With r2SCAN, we obtain for Ca3Zn (Cmcm) a reflectance difference between polarizations at 555 nm of 5 points.